Computed values

CaAu$_{2}$Si [Cmcm]; r²SCAN; mean Bader basin volume (Ca) 14.2 Å³; mean Bader basin volume (Au) 27.0 Å³; mean Bader basin volume (Si) 15.1 Å³
Gd$_{2}$HfS$_{5}$ [Pnma]; r²SCAN; mean Bader basin volume (Gd) 16.2 Å³; mean Bader basin volume (Hf) 12.2 Å³; mean Bader basin volume (S) 24.0 Å³
C$_{13}$H$_{12}$Br$_{2}$N$_{4}$OZn [P$\bar{1}$]; r2SCAN+rVV10; mean Bader basin volume (Zn) 11.8 Å³; mean Bader basin volume (C) 9.5 Å³; mean Bader basin volume (O) 17.9 Å³; mean Bader basin volume (N) 13.1 Å³; mean Bader basin volume (H) 5.8 Å³; mean Bader basin volume (Br) 41.5 Å³
Hf$_{4}$Ni$_{4}$Si$_{7}$ [I4/mmm]; r²SCAN; mean Bader basin volume (Hf) 13.6 Å³; mean Bader basin volume (Ni) 12.1 Å³; mean Bader basin volume (Si) 15.1 Å³
La$_{3}$CoGa [C2/m]; r²SCAN; mean Bader basin volume (La) 27.4 Å³; mean Bader basin volume (Co) 22.4 Å³; mean Bader basin volume (Ga) 30.5 Å³
C$_{10}$H$_{12}$ClCuNO$_{4}$ [P$\bar{1}$]; r2SCAN+rVV10; mean Bader basin volume (N) 13.4 Å³; mean Bader basin volume (H) 6.1 Å³; mean Bader basin volume (Cu) 9.3 Å³; mean Bader basin volume (C) 9.0 Å³; mean Bader basin volume (O) 15.2 Å³; mean Bader basin volume (Cl) 29.6 Å³
C6H6CuN2O4 [C2/c]; r2SCAN+rVV10; mean Bader basin volume (Cu) 9.3 Å³; mean Bader basin volume (C) 8.9 Å³; mean Bader basin volume (O) 15.5 Å³; mean Bader basin volume (N) 13.5 Å³; mean Bader basin volume (H) 5.1 Å³
Rb2MgBr4 [I4/mmm]; r2SCAN+rVV10; mean Bader basin volume (Rb) 29.3 Å³; mean Bader basin volume (Mg) 5.8 Å³; mean Bader basin volume (Br) 40.7 Å³
post-spinel NaRu$_{2}$O$_{4}$; r²SCAN; mean Bader basin volume (Na) 7.5 Å³; mean Bader basin volume (Ru) 11.2 Å³; mean Bader basin volume (O) 11.1 Å³
Sc$_{2}$TiSe$_{4}$ [C2/m]; r²SCAN; mean Bader basin volume (Sc) 10.8 Å³; mean Bader basin volume (Ti) 11.8 Å³; mean Bader basin volume (Se) 31.3 Å³
Ac$_{2}$MgCrO$_{6}$ [P2$_{1}$/c]; r2SCAN+U; mean Bader basin volume (Mg) 4.3 Å³; mean Bader basin volume (Cr) 6.5 Å³; mean Bader basin volume (Ac) 19.7 Å³; mean Bader basin volume (O) 12.1 Å³
C$_{8}$H$_{12}$N$_{2}$S$_{4}$ [P2$_{1}$/c]; r2SCAN+rVV10; mean Bader basin volume (C) 8.4 Å³; mean Bader basin volume (H) 6.0 Å³; mean Bader basin volume (N) 15.3 Å³; mean Bader basin volume (S) 26.0 Å³
defect chalcopyrite CdGa2S4 [I-4]; r²SCAN; mean Bader basin volume (Cd) 20.0 Å³; mean Bader basin volume (Ga) 12.5 Å³; mean Bader basin volume (S) 28.7 Å³
Cs$_{3}$Ca$_{2}$NpS$_{6}$ [C2/m]; r2SCAN+rVV10; mean Bader basin volume (Cs) 35.5 Å³; mean Bader basin volume (Ca) 13.7 Å³; mean Bader basin volume (Np) 18.3 Å³; mean Bader basin volume (S) 32.9 Å³
PaCu$_{4}$Si$_{3}$ [P4/mmm]; r²SCAN; mean Bader basin volume (Pa) 20.2 Å³; mean Bader basin volume (Cu) 13.2 Å³; mean Bader basin volume (Si) 15.2 Å³
LiTlTiO$_{3}$ [Cmcm]; r²SCAN; mean Bader basin volume (Li) 3.3 Å³; mean Bader basin volume (Tl) 24.6 Å³; mean Bader basin volume (Ti) 7.3 Å³; mean Bader basin volume (O) 14.5 Å³
Y$_{2}$RhIrB$_{2}$N$_{2}$ [P$\bar{4}$m2]; r²SCAN; mean Bader basin volume (Y) 13.5 Å³; mean Bader basin volume (Rh) 15.5 Å³; mean Bader basin volume (Ir) 18.0 Å³; mean Bader basin volume (B) 5.2 Å³; mean Bader basin volume (N) 15.7 Å³
Pd$_{5}$Pt [Cmmm]; r²SCAN; mean Bader basin volume (Pd) 14.6 Å³; mean Bader basin volume (Pt) 16.9 Å³
Ag$_{2}$CuSn [F$\bar{4}$3m]; r²SCAN; mean Bader basin volume (Ag) 17.5 Å³; mean Bader basin volume (Cu) 14.3 Å³; mean Bader basin volume (Sn) 20.4 Å³
Co$_{13}$Ir$_{2}$ [P$\bar{1}$]; r²SCAN; mean Bader basin volume (Co) 10.7 Å³; mean Bader basin volume (Ir) 16.5 Å³
Mg$_{2}$TaWO$_{6}$ [R3]; r2SCAN+U; mean Bader basin volume (Mg) 4.8 Å³; mean Bader basin volume (Ta) 9.0 Å³; mean Bader basin volume (W) 13.2 Å³; mean Bader basin volume (O) 13.3 Å³
Ti2Co3Ga [P-3m1]; r²SCAN; mean Bader basin volume (Ti) 9.4 Å³; mean Bader basin volume (Co) 14.5 Å³; mean Bader basin volume (Ga) 13.2 Å³
Sr(H$_{2}$PO$_{4}$)$_{2}$ [P1]; r2SCAN+rVV10; mean Bader basin volume (Sr) 16.6 Å³; mean Bader basin volume (H) 1.4 Å³; mean Bader basin volume (P) 2.8 Å³; mean Bader basin volume (O) 16.2 Å³
NbNi$_{4}$Zn$_{3}$ [R$\bar{3}$m]; r²SCAN; mean Bader basin volume (Nb) 12.9 Å³; mean Bader basin volume (Ni) 12.6 Å³; mean Bader basin volume (Zn) 11.7 Å³